{"compound": "Ni2Cl3Br", "space_group": "C2/m, no. 12", "method": "rev-vdW-DF2", "volume of the conventional unit cell [Å³]": 493.1, "number of formula units Z": 4}
{"compound": "Sr2SnGeO6", "space_group": "I4/m", "method": "HSE06", "volume of the conventional unit cell (20 atoms) [Å³]": 240.8}
{"compound": "VRu4Ge3", "space_group": "I4/mmm, no. 139", "method": "PBEsol", "unit cell volume (Z = 2) [Å³]": 213.7}
{"compound": "L12 FePt3", "method": "optB88-vdW", "remark": "not the ground state", "volume of the conventional unit cell [Å³]": 60.29, "number of atoms in the cell": 4, "volume per atom [Å³]": 15.07}
{"compound": "L21 MnCo2Si", "method": "PET-OMat-S (machine-learned potential)", "unit-cell volume (16 atoms) [Å³]": 178.5}
{"compound": "Ca(BF4)2", "space_group": "R-3", "method": "r²SCAN+rVV10", "cell volume (hexagonal axes) [Å³]": 365.3, "number of formula units Z": 3}
{"compound": "CaCu3Si4O12", "space_group": "Im-3, no. 204", "method": "r2SCAN", "volume of the unit cell (Z = 2) [Å³]": 334.0}
{"compound": "HgNi", "space_group": "Pm-3m, no. 221", "method": "LDA", "unit cell volume [Å³]": 28.90, "number of atoms in the cell": 2, "volume per atom [Å³]": 14.45}
{"compound": "Hf7Ti5N16", "space_group": "Pm, no. 6", "method": "PET-OMAD-S+D3(BJ) (machine-learned potential)", "cell volume V [Å³]": 300.5, "number of formula units Z": 1, "volume per atom [Å³]": 10.73}
{"compound": "Ba2Pd", "space_group": "I41/amd, no. 141", "method": "r2SCAN", "cell volume (12 atoms) [Å³]": 553.2, "volume per atom [Å³]": 46.10}
{"compound": "KNd2CuS4", "space_group": "Cmcm", "method": "HSE06", "unit cell volume [Å³]": 794.9, "number of atoms in the cell": 32}
{"compound": "HfZrSn", "space_group": "I4mm, no. 107", "method": "LDA", "conventional cell volume (6 atoms) [Å³]": 126.1}
{"compound": "MgSn4S2Te3", "space_group": "I4/mmm, no. 139", "method": "r2SCAN", "unit cell volume (Z = 2) [Å³]": 567.8, "volume per atom [Å³]": 28.39}
{"compound": "MgCdSe2", "space_group": "R3m", "method": "PBEsol", "unit cell volume (hexagonal axes, 12 atoms) [Å³]": 326.2, "volume per atom [Å³]": 27.19}
{"compound": "HfOS", "space_group": "I4/m", "method": "r²SCAN+rVV10", "conventional cell volume [Å³]": 425.0, "number of formula units Z": 8}
{"compound": "YAlSi2", "space_group": "P-3m1, no. 164", "method": "OFR2", "conventional cell volume (Z = 2) [Å³]": 155.0, "volume per atom [Å³]": 19.38}
{"compound": "CsLu2O3(OH)", "space_group": "I4mm, no. 107", "method": "r²SCAN+rVV10", "conventional cell volume [Å³]": 275.0, "number of formula units Z": 2}
{"compound": "Ag2CO3", "space_group": "P21/m, no. 11", "method": "r2SCAN", "unit-cell volume [Å³]": 150.1, "number of formula units Z": 2}
{"compound": "W2Se3Te", "space_group": "P-3m1, no. 164", "method": "rev-vdW-DF2", "unit-cell volume [Å³]": 261.1, "number of formula units Z": 2, "volume per atom [Å³]": 21.76}
{"compound": "Pb2Sn2TeSSe2", "space_group": "Pm, no. 6", "method": "r2SCAN", "conventional cell volume [Å³]": 239.5, "number of formula units Z": 1}
{"compound": "AuCuInGaTeSe3", "space_group": "P1, no. 1", "method": "PET-OMat-S (machine-learned potential)", "unit cell volume [Å³]": 214.9, "number of formula units Z": 1}
{"compound": "In2Al4N3Sb3", "space_group": "P3m1", "method": "r2SCAN", "unit cell volume [Å³]": 227.9, "number of formula units Z": 1}
{"compound": "TlSe2Cl6", "space_group": "C2/c, no. 15", "method": "r²SCAN+rVV10", "cell volume V [Å³]": 1072, "number of formula units Z": 4, "volume per atom [Å³]": 29.79}
{"compound": "BiSbGa2Te6", "space_group": "Pm", "method": "SevenNet-0+D3(BJ) (machine-learned potential)", "volume of the unit cell (10 atoms) [Å³]": 312.0}